DFT results

At the PBEsol level, the Th-Pd-Al compound ThPd₄Al₈ (I4/mmm, No. 139) shows a cell volume (Z = 2) of 421.8 Å³.
According to PET-OMAD-S (machine-learned potential), AuCu3-type YSn₃ has a cell volume (4 atoms) of 100.3 Å³.